We ran HSEsol on VAu3 (Pm-3m) and found that its calculated bandgap is 0.00 eV. We ran HSE06 on NdCuSi (P63/mmc) (remark: 4f levels left out) and found that its calculated bandgap is 0.00 eV. When Cs2TlAsF6 (Fm-3m) is calculated with HSE06, the calculated bandgap is 3.48 eV. We ran r2SCAN on EuY4S5 (R-3m) and found that its calculated bandgap is 0.00 eV.